DFT (r2SCAN) predicts that monoclinic K2 Li2 O4 Pd1 (C2/m) has an electron band mass of 4.00 m₀. DFT (r2SCAN) predicts that Zr$_{3}$AlC$_{2}$ MAX phase (P6$_{3}$/mmc) (evaluated at temperature T = 600 K) (remark: metallic, and in good metals electrons carry most of the heat; by r2SCAN, their part is 23 W/(m K) at 300 K; the lattice part leaves out scattering by electrons, so may be too high) has a phononic part of the thermal conductivity of 4.1 W m-1 K-1, an isotopically pure κ$_{ph}$ of 4.3 W m-1 K-1, a lattice thermal conductivity at a grain size of 100 nm of 3.1 W m-1 K-1, a lattice thermal diffusivity of 1.7 mm²/s, a heat capacity at constant volume (C$_{v}$) of 2.44 MJ/(m³ K) and a heat-capacity-weighted mean anharmonic linewidth relative to frequency (%) of 6.6. DFT (r2SCAN) predicts that Mg4Ag2Zn3 (P-3m1) has an Im ε$_{inter}$ at ħω = 0.5 eV of 68, an Im ε$_{inter}$ at ħω = 0.75 eV of 39, an Im ε$_{inter}$ at ħω = 1 eV of 34, an Im ε$_{inter}$ at ħω = 1.25 eV of 52, an Im ε$_{inter}$ at ħω = 1.5 eV of 49 and an Im ε$_{inter}$ at ħω = 2 eV of 27. r2SCAN with HSE06 band edges gives an O-site vacancy in tetragonal Ge1 O8 Zr3 (I$\bar{4}$2m) (most favourable growth environment for this defect, position 8i, (x, y, z) = (0.21, 0.21, 0.41)) (remark: further charges may be stable) a formation energy in the +2 charge state with the Fermi level at the valence band maximum of -4.32 eV, a formation energy in the +1 charge state with the Fermi level at the valence band maximum of -1.00 eV, a formation energy in the 0 charge state with the Fermi level at the valence band maximum of 1.50 eV, a formation energy in the -1 charge state with the Fermi level at the valence band maximum of 6.66 eV and a formation energy in the -2 charge state with the Fermi level at the valence band maximum of 12.16 eV. DFT (r2SCAN) gives monoclinic As2 Cs2 Ga2 O1 (C2/m) (remark: doubtful) a m$_{h}$* (harmonic average over directions) of 1.605 m₀. r2SCAN+rVV10 with HSE06 band edges predicts that strontium oxide (100) covered by lanthanum zirconate (110) has a valence band offset (La$_{2}$Zr$_{2}$O$_{7}$ relative to SrO) of -0.78 eV and a conduction band offset (La$_{2}$Zr$_{2}$O$_{7}$ relative to SrO) of 0.00 eV. DFT (r2SCAN) gives trigonal Co1 Cu1 Ge2 Hf2 (P3m1) a mean Hf Bader volume of 13.8 Å^3, a mean Co Bader volume of 14.6 Å^3, a mean Cu Bader volume of 14.3 Å^3 and a mean Ge Bader volume of 18.7 Å^3. hybrid DFT (HSE06) gives cubic Cl6 Cs2 Fe1 Rb1 (Fm$\bar{3}$m) a largest absolute integrated magnetization in any Fe atomic sphere of 4.13 μB. DFT (r2SCAN) predicts that δ-yttrium sulfide (evaluated at temperature T = 300 K) has a phononic part of the thermal conductivity of 3.0 W m-1 K-1, an isotopically pure κ$_{ph}$ of 3.0 W m-1 K-1, a lattice thermal conductivity at a grain size of 100 nm of 2.0 W m-1 K-1, a lattice thermal diffusivity of 1.9 mm²/s, a heat capacity at constant volume (C$_{v}$) of 1.59 MJ/(m³ K) and a heat-capacity-weighted mean anharmonic linewidth relative to frequency (%) of 1.8. DFT (r2SCAN) predicts that tetragonal Ge2 Si8 Ta1 W4 (I4/mmm) has a Si–Si nearest-neighbor distance of 2.57 Å, a shortest W–Si bond length of 2.60 Å, a shortest Ge–Si bond length of 2.68 Å and a shortest Ta–Ge bond length of 2.69 Å. DFT (r2SCAN) gives Ba4GaNbO8 (P21/c) an effective hole mass parallel to b of 8.9 m₀, a m$_{h}$ at 3° to the (100) plane normal of 10 m₀ and a m* of holes at 3° from the c-axis of 34 m₀. DFT (r2SCAN) gives hexagonal Ni3 Zn4 (P6$_{3}$/m) a spectral width of the hyperbolic regime of 0.00 eV and an average interband ε₂ between 800 and 2500 nm of 40.